cubic UFeBa2O6 in Fm-3m by r2SCAN+U shifted to the HSE06 gap => threshold energy for direct absorption of 10 per micrometer 4.78 eV, coefficient of direct absorption for 589 nm light 0.00 per μm, ideal solar cell efficiency η (thickness L = 0.5 μm, direct absorption) 0.0 %
cubic Rb2TiF6 in Fm-3m by r2SCAN shifted to the HSE06 gap => threshold energy for direct absorption of 10 per micrometer 7.63 eV, coefficient of direct absorption for 589 nm light 0.00 per μm, ideal solar cell efficiency η (thickness L = 0.5 μm, direct absorption) 0.0 %